Calculated properties

Crystal, Symmetry, System, Functional, Remark, Enthalpy of formation [eV/atom]
Al1 Fe1 Pd6, Fm3̄m, -, r²SCAN, -, -0.38
Re1 Si1 Zr1, P6̄2m, -, r²SCAN, -, -0.83
Cu4 Pd1, P4₂/m, -, PBE, -, -0.07
As2 Cl8 O3 Te2, I4̄, -, r²SCAN+D4, -, -0.92
Ga3 Li2 O8 Sb1, R3̄m, -, r²SCAN, -, -2.03
Al1 O4 Rb1 Ti1, C2, -, r²SCAN, -, -3.05
CoRuAl2, P4/mmm, 1 + 1 superlattice, PBEsol, -, -0.62
Mo1 N2 Ti1, R3m, -, PBE, -, -0.78
Nb6 O26 Si4 Sr3, Pmn2₁, -, r²SCAN, -, -3.08
Ca2 N3 Na1 Si1, C2/m, -, r²SCAN, -, -1.13
B2 Bi1 O6 Rb1, Ama2, -, r²SCAN, -, -1.93
Hf2 Li1 Re1, Fm3̄m, -, r²SCAN, -, -0.20
Ca1 Hf2 Pt2, I4/mmm, NM calculation, r²SCAN, -, -0.91
La1 Ru4 Y1, F4̄3m, -, r²SCAN, -, -0.16
Br1 Cl1 Sn1, P2₁/c, -, r²SCAN+rVV10, -, -1.03
Ba1 F4 Pt1, I4/mcm, -, PBE, -, -2.47
B1 Eu2 N3 Sr1, P4/mmm, -, r²SCAN, -, -1.18
MgCu2-type ZrV₂, -, -, PET-MAD-S 1.6 (machine-learned potential), -, 0.05
Au2 Ba1, Fm3̄m, -, r²SCAN+rVV10, -, -0.33
Cd1 O4 Sn3, Amm2, -, LDA, doubtful: it includes the strain energy of another functional's geometry, -1.37
Br1 Cl4 Cs1 Tl4, P3̄m1, -, r²SCAN, -, -1.32
Co2 Rh1 Ta1, P4/mmm, -, RPBE, -, -0.29
Ga1 Na1 Se2, I4̄2d, -, r²SCAN, -, -1.02
Au2 Ba1 S2, I4/mmm, -, PBE, -, -0.70